{"compound": "cubic silver cobalt telluride (AgCo2Te4)", "space_group": "Fd-3m", "method": "r2SCAN meta-GGA", "interband part of Im ε(ω) at a photon energy of 0.5 eV": 1.6, "interband part of Im ε(ω) at a photon energy of 0.75 eV": 28, "interband part of Im ε(ω) at a photon energy of 1 eV": 22, "interband part of Im ε(ω) at a photon energy of 1.25 eV": 14, "interband part of Im ε(ω) at a photon energy of 1.5 eV": 17, "interband part of Im ε(ω) at a photon energy of 2 eV": 14}
{"compound": "monoclinic intermetallic Ca3NiPd", "space_group": "P21/m", "method": "r2SCAN meta-GGA", "interband part of Im ε(ω) at a photon energy of 0.5 eV": 47, "interband part of Im ε(ω) at a photon energy of 0.75 eV": 47, "interband part of Im ε(ω) at a photon energy of 1 eV": 37, "interband part of Im ε(ω) at a photon energy of 1.25 eV": 27, "interband part of Im ε(ω) at a photon energy of 1.5 eV": 21, "interband part of Im ε(ω) at a photon energy of 2 eV": 11}
{"compound": "rhombohedral Pt6Sr2BP", "space_group": "R-3m", "method": "r2SCAN meta-GGA", "interband part of Im ε(ω) at a photon energy of 0.5 eV": 63, "interband part of Im ε(ω) at a photon energy of 0.75 eV": 59, "interband part of Im ε(ω) at a photon energy of 1 eV": 39, "interband part of Im ε(ω) at a photon energy of 1.25 eV": 26, "interband part of Im ε(ω) at a photon energy of 1.5 eV": 24, "interband part of Im ε(ω) at a photon energy of 2 eV": 17}
{"compound": "tetragonal scandium manganese silicide (ScMn2Si2)", "space_group": "I4/mmm", "method": "r2SCAN meta-GGA", "interband part of Im ε(ω) at a photon energy of 0.5 eV": 37, "interband part of Im ε(ω) at a photon energy of 0.75 eV": 37, "interband part of Im ε(ω) at a photon energy of 1 eV": 27, "interband part of Im ε(ω) at a photon energy of 1.25 eV": 25, "interband part of Im ε(ω) at a photon energy of 1.5 eV": 26, "interband part of Im ε(ω) at a photon energy of 2 eV": 18}
{"compound": "YMg9Zn3", "space_group": "C2/m", "method": "r2SCAN meta-GGA", "interband part of Im ε(ω) at a photon energy of 0.5 eV": 105, "interband part of Im ε(ω) at a photon energy of 0.75 eV": 71, "interband part of Im ε(ω) at a photon energy of 1 eV": 58, "interband part of Im ε(ω) at a photon energy of 1.25 eV": 53, "interband part of Im ε(ω) at a photon energy of 1.5 eV": 44, "interband part of Im ε(ω) at a photon energy of 2 eV": 24}
{"compound": "Sc6PSe2S3", "space_group": "C2/m", "method": "r2SCAN meta-GGA", "interband part of Im ε(ω) at a photon energy of 0.5 eV": 111, "interband part of Im ε(ω) at a photon energy of 0.75 eV": 38, "interband part of Im ε(ω) at a photon energy of 1 eV": 14, "interband part of Im ε(ω) at a photon energy of 1.25 eV": 8.1, "interband part of Im ε(ω) at a photon energy of 1.5 eV": 5.0, "interband part of Im ε(ω) at a photon energy of 2 eV": 3.2}
{"compound": "BaCuAlGe2", "space_group": "I-4m2", "method": "r2SCAN meta-GGA", "interband part of Im ε(ω) at a photon energy of 0.5 eV": 27, "interband part of Im ε(ω) at a photon energy of 0.75 eV": 28, "interband part of Im ε(ω) at a photon energy of 1 eV": 21, "interband part of Im ε(ω) at a photon energy of 1.25 eV": 24, "interband part of Im ε(ω) at a photon energy of 1.5 eV": 23, "interband part of Im ε(ω) at a photon energy of 2 eV": 20}
{"compound": "orthorhombic intermetallic Mg3Ga6Al", "space_group": "Immm", "method": "r2SCAN meta-GGA", "interband part of Im ε(ω) at a photon energy of 3 eV": 13, "interband part of Im ε(ω) at a photon energy of 5 eV": 2.3}
{"compound": "HfTi2Nb2", "space_group": "P21/m", "method": "r2SCAN meta-GGA", "interband part of Im ε(ω) at a photon energy of 3 eV": 16, "interband part of Im ε(ω) at a photon energy of 5 eV": 11}
{"compound": "tetragonal intermetallic VWRh6", "space_group": "P4/mmm", "method": "r2SCAN meta-GGA", "interband part of Im ε(ω) at a photon energy of 0.5 eV": 19, "interband part of Im ε(ω) at a photon energy of 0.75 eV": 50, "interband part of Im ε(ω) at a photon energy of 1 eV": 74, "interband part of Im ε(ω) at a photon energy of 1.25 eV": 70, "interband part of Im ε(ω) at a photon energy of 1.5 eV": 64, "interband part of Im ε(ω) at a photon energy of 2 eV": 60}
{"compound": "tetragonal intermetallic ZrPd4In3", "space_group": "P4/mmm", "method": "r2SCAN meta-GGA", "interband part of Im ε(ω) at a photon energy of 3 eV": 16, "interband part of Im ε(ω) at a photon energy of 5 eV": 7.7}
{"compound": "orthorhombic intermetallic Ca2Ag5Zn", "space_group": "Cmcm", "method": "r2SCAN meta-GGA", "interband part of Im ε(ω) at a photon energy of 3 eV": 2.6, "interband part of Im ε(ω) at a photon energy of 5 eV": 3.8}
{"compound": "hexagonal titanium niobium silicide (TiNbSi)", "space_group": "P-62m", "method": "r2SCAN meta-GGA", "interband part of Im ε(ω) at a photon energy of 3 eV": 15, "interband part of Im ε(ω) at a photon energy of 5 eV": 10}
{"compound": "tetragonal intermetallic Tm2Os3Ga10", "space_group": "P4/mbm", "method": "r2SCAN meta-GGA", "interband part of Im ε(ω) at a photon energy of 3 eV": 19, "interband part of Im ε(ω) at a photon energy of 5 eV": 14}
{"compound": "orthorhombic intermetallic ScFe2Ga", "space_group": "Pmma", "method": "r2SCAN meta-GGA", "interband part of Im ε(ω) at a photon energy of 3 eV": 14, "interband part of Im ε(ω) at a photon energy of 5 eV": 7.2}
{"compound": "tetragonal yttrium manganese silicide (YMnSi)", "space_group": "P4/nmm", "method": "r2SCAN meta-GGA", "interband part of Im ε(ω) at a photon energy of 3 eV": 11, "interband part of Im ε(ω) at a photon energy of 5 eV": 8.9}
{"compound": "monoclinic intermetallic Y4Pd3Pt", "space_group": "Pm", "method": "r2SCAN meta-GGA", "interband part of Im ε(ω) at a photon energy of 3 eV": 9.3, "interband part of Im ε(ω) at a photon energy of 5 eV": 7.1}
{"compound": "La2Pd4AgSi3", "space_group": "P-4m2", "method": "r2SCAN meta-GGA", "interband part of Im ε(ω) at a photon energy of 0.5 eV": 78, "interband part of Im ε(ω) at a photon energy of 0.75 eV": 47, "interband part of Im ε(ω) at a photon energy of 1 eV": 23, "interband part of Im ε(ω) at a photon energy of 1.25 eV": 20, "interband part of Im ε(ω) at a photon energy of 1.5 eV": 15, "interband part of Im ε(ω) at a photon energy of 2 eV": 11}
{"compound": "orthorhombic intermetallic WPd6Cu5", "space_group": "Cmmm", "method": "r2SCAN meta-GGA", "interband part of Im ε(ω) at a photon energy of 3 eV": 15, "interband part of Im ε(ω) at a photon energy of 5 eV": 5.9}
{"compound": "Ca4AlSi3", "space_group": "Pmm2", "method": "r2SCAN meta-GGA", "interband part of Im ε(ω) at a photon energy of 0.5 eV": 5.0, "interband part of Im ε(ω) at a photon energy of 0.75 eV": 5.3, "interband part of Im ε(ω) at a photon energy of 1 eV": 9.1, "interband part of Im ε(ω) at a photon energy of 1.25 eV": 11, "interband part of Im ε(ω) at a photon energy of 1.5 eV": 12, "interband part of Im ε(ω) at a photon energy of 2 eV": 11}
{"compound": "ErNiC2", "space_group": "Amm2", "method": "r2SCAN meta-GGA", "interband part of Im ε(ω) at a photon energy of 3 eV": 8.3, "interband part of Im ε(ω) at a photon energy of 5 eV": 5.5}
{"compound": "Sr2Ir4InGe3", "space_group": "P-4m2", "method": "r2SCAN meta-GGA", "interband part of Im ε(ω) at a photon energy of 0.5 eV": 60, "interband part of Im ε(ω) at a photon energy of 0.75 eV": 43, "interband part of Im ε(ω) at a photon energy of 1 eV": 32, "interband part of Im ε(ω) at a photon energy of 1.25 eV": 26, "interband part of Im ε(ω) at a photon energy of 1.5 eV": 25, "interband part of Im ε(ω) at a photon energy of 2 eV": 18}
{"compound": "tetragonal intermetallic V4Cr3Ir", "space_group": "P4/mmm", "method": "r2SCAN meta-GGA", "interband part of Im ε(ω) at a photon energy of 3 eV": 30, "interband part of Im ε(ω) at a photon energy of 5 eV": 9.4}
{"compound": "tetragonal yttrium hafnium nitride (Y4HfN5)", "space_group": "I4", "method": "r2SCAN meta-GGA", "interband part of Im ε(ω) at a photon energy of 3 eV": 3.9, "interband part of Im ε(ω) at a photon energy of 5 eV": 4.3}
{"compound": "tetragonal intermetallic TiVNi", "space_group": "P4/nmm", "method": "r2SCAN meta-GGA", "interband part of Im ε(ω) at a photon energy of 3 eV": 23, "interband part of Im ε(ω) at a photon energy of 5 eV": 8.8}
{"compound": "monoclinic InSbTe2", "space_group": "P21/m", "method": "r2SCAN+rVV10", "interband part of Im ε(ω) at a photon energy of 0.5 eV": 57, "interband part of Im ε(ω) at a photon energy of 0.75 eV": 102, "interband part of Im ε(ω) at a photon energy of 1 eV": 116, "interband part of Im ε(ω) at a photon energy of 1.25 eV": 35, "interband part of Im ε(ω) at a photon energy of 1.5 eV": 19, "interband part of Im ε(ω) at a photon energy of 2 eV": 17}
{"compound": "CaSc4Ir5", "space_group": "P4/mmm", "method": "r2SCAN meta-GGA", "interband part of Im ε(ω) at a photon energy of 3 eV": 5.4, "interband part of Im ε(ω) at a photon energy of 5 eV": 16}
{"compound": "orthorhombic intermetallic Nb11W", "space_group": "Immm", "method": "r2SCAN meta-GGA", "interband part of Im ε(ω) at a photon energy of 3 eV": 19, "interband part of Im ε(ω) at a photon energy of 5 eV": 23}
{"compound": "trigonal calcium lanthanum zinc silicide (CaLaZn2Si2)", "space_group": "P-3m1", "method": "r2SCAN meta-GGA", "interband part of Im ε(ω) at a photon energy of 3 eV": 13, "interband part of Im ε(ω) at a photon energy of 5 eV": 8.7}
{"compound": "Ir5Sn6Bi", "space_group": "I4mm", "method": "r2SCAN meta-GGA", "interband part of Im ε(ω) at a photon energy of 0.5 eV": 21, "interband part of Im ε(ω) at a photon energy of 0.75 eV": 21, "interband part of Im ε(ω) at a photon energy of 1 eV": 18, "interband part of Im ε(ω) at a photon energy of 1.25 eV": 26, "interband part of Im ε(ω) at a photon energy of 1.5 eV": 30, "interband part of Im ε(ω) at a photon energy of 2 eV": 24}
{"compound": "LaAgGa", "space_group": "P-6m2", "method": "r2SCAN meta-GGA", "interband part of Im ε(ω) at a photon energy of 3 eV": 8.8, "interband part of Im ε(ω) at a photon energy of 5 eV": 6.1}
{"compound": "monoclinic ordered La2BiAs0.5P0.5", "space_group": "P2/m", "method": "r2SCAN+rVV10", "interband part of Im ε(ω) at a photon energy of 0.5 eV": 8.6, "interband part of Im ε(ω) at a photon energy of 0.75 eV": 12, "interband part of Im ε(ω) at a photon energy of 1 eV": 12, "interband part of Im ε(ω) at a photon energy of 1.25 eV": 11, "interband part of Im ε(ω) at a photon energy of 1.5 eV": 11, "interband part of Im ε(ω) at a photon energy of 2 eV": 7.1}